Computed values

Q: What does PBE+D3(BJ) give for ZrSnSe4 (P2/m)?
A: The cell volume (6 atoms) is 151.1 Å³.

Task: estimate the PBEsol result for GeAs2S2Te2 (Pmm2, no. 25).
Answer: cell volume 340.9 Å³, number of atoms in the cell 14 and volume per atom 24.35 Å³